Computed values

Task: estimate the r2SCAN result for La3LuO6 (Ia-3).
Answer: cell volume V (80 atoms) 1378 Å³ and volume per atom 17.23 Å³

Q: What does MACE-MPA-0 (machine-learned potential) give for CaMg2Hf9N3 (P-3m1)?
A: The unit-cell volume is 272.6 Å³ and the number of formula units Z is 1.